DFT results

When CoNi3 in R-3m, No. 166 is calculated with PBEsol+SOC, the total magnetic moment is 3.46 μB per formula unit.

We ran DFT (PBEsol) on Li2Cr3SeO8 in R-3m, No. 166 (remark: another spin order may be lower) and found that its total magnetic moment is 8.00 μB/formula unit.

When Pd4Be7Si in P-3m1, No. 164 is calculated with DFT (r2SCAN), the total magnetic moment is 0.00 μB per formula unit.

We ran DFT (r2SCAN) on Ba2CaCu2CdO6 in P4/mmm, No. 123 and found that its total spin moment is 0.00 μB/formula unit.

We ran DFT (r2SCAN) on sodium hexafluoroarsenate(V) in R3, No. 146 and found that its total spin moment is 0.00 μB per formula unit.

We ran r2SCAN+rVV10 on RbPtAuSe2 in Cmcm, No. 63 and found that its magnetic moment is 0.00 μB/formula unit.

When SrBiO2I in Cmcm, No. 63 is calculated with hybrid DFT (HSE06), the net magnetic moment is 0.00 μB/formula unit.

When BaV4F12 in I4/mmm is calculated with r2SCAN+U, the net moment is 0.00 μB/formula unit.

We ran HSE06+D3(BJ) on TiNbI6 in C2/m, No. 12 and found that its net magnetic moment is 1.00 μB/formula unit.

We ran r2SCANh on BaHfAlP3 in Cmcm and found that its magnetic moment is 0.00 μB per formula unit.

We ran DFT (r2SCAN) on Ca2MgAl3 in R-3m, No. 166 and found that its magnetic moment is 0.00 μB per formula unit.

We ran DFT (r2SCAN) on MgPt3 in Pm-3m and found that its total magnetic moment is 0.00 μB per formula unit.